Calculated properties

Crystal, Space group, Functional, Largest longitudinal e [C/m²], Largest longitudinal d [pC/N], Largest shear d [pC/N], Size of hydrostatic d [pC/N], Largest longitudinal g [mV m/N], Largest thickness coupling k2 [%]
Ag₂MgS₄Si, "I4̄2m, no. 121", r2SCAN, 0.34, 7.4, 14.0, 0.0, 103, 1.7